First-principles data

formula & symmetry & functional & remark & result \\
\hline
Sr$_{2}$Pt$_{2}$Al & C2/c & r2SCAN meta-GGA & - & stiffness matrix element C$_{46}$ 2.9 GPa \\
P-6m2 TaN(11-20) on Cm ScAl3N4(010) [wurtzite (11-20)] & - & r2SCAN+rVV10 with HSE06 band edges & this method failed a lab check: a barrier's change between two metals on one substrate & electron Schottky barrier 2.35 eV; hole Schottky barrier 2.69 eV \\